Computed values

Compound; Symmetry; Method; Result
rhombohedral HgS4Sn2Zn; R3m; HSE06; cell volume V (hexagonal axes, 24 atoms) 679.8 Å³
monoclinic O11Te4Tm2; C2/c; r2SCAN; "cell volume V 960.8 Å³; number of formula units Z 4"
CaCo3V4O12; P1; r2SCAN+U; cell volume V (20 atoms) 199.0 Å³
monoclinic indium(III) bromide; C2/m; HSE06+D3; "cell volume V 523.5 Å³; number of atoms in the cell 16"
Hf3NbCN3; Pm-3m; HSE06; cell volume V (Z = 1) 92.16 Å³
cubic silver(I) arsenate; P-43n; HSE06; cell volume V (Z = 2) 237.1 Å³
rhombohedral Au3NbSeTe3; R3m; HSE06; "cell volume V (hexagonal axes) 731.3 Å³; number of formula units Z 3; volume per atom 30.47 Å³"
tetragonal Al4Cr3Ru; P4/mmm; PET-OMat-S (machine-learned potential); "cell volume V (8 atoms) 111.2 Å³; volume per atom 13.91 Å³"
rhombohedral CuO2Zn; R3m; SevenNet-0 (machine-learned potential); cell volume V (hexagonal axes, Z = 3) 144.6 Å³
CaMgPt2Al; I-4m2; r2SCAN; cell volume V (Z = 2) 194.4 Å³
CsBr2; C2/m; PET-MAD-S 1.6 (machine-learned potential); "cell volume V 539.9 Å³; number of formula units Z 4; volume per atom 44.99 Å³"
CsCrS2; Immm; PBEsol; "cell volume V 435.9 Å³; number of atoms in the cell 16"
NbCuSiSb; Cmcm; r2SCAN; "cell volume V 2658 Å³; number of atoms in the cell 160"
monoclinic C2MoSe2Te; P2/m; PBE; cell volume V (6 atoms) 134.4 Å³
orthorhombic F7LaSn; Pmmn; r2SCAN+rVV10; "cell volume V (Z = 2) 246.6 Å³; volume per atom 13.70 Å³"
SrPt2Zn2; I4/mmm; r2SCAN; "cell volume V 388.8 Å³; number of atoms in the cell 20; volume per atom 19.44 Å³"
MnPt5P; P4/mmm; r2SCAN; cell volume V (Z = 1) 106.0 Å³
orthorhombic IrO4Si; Pmma; r2SCAN; "cell volume V 141.0 Å³; number of formula units Z 2; volume per atom 11.75 Å³"
tetragonal Cd3Se4Zn; I-42m; r2SCAN; "cell volume V 434.1 Å³; number of atoms in the cell 16"
monoclinic Mn3O8Sr2; C2/m; r2SCAN+U; "cell volume V (26 atoms) 325.5 Å³; volume per atom 12.52 Å³"
triclinic FeInMo2O8; P1; PBE+U; cell volume V (Z = 2) 288.0 Å³
monoclinic La2MgO6Tc; C2/m; r2SCAN; "cell volume V (20 atoms) 249.4 Å³; volume per atom 12.47 Å³"
cubic AlTe8V4; F-43m; PBE; cell volume V (52 atoms) 1338 Å³
tetragonal HfMn2Ta; P4/mmm; r2SCAN; "cell volume V 59.28 Å³; number of atoms in the cell 4"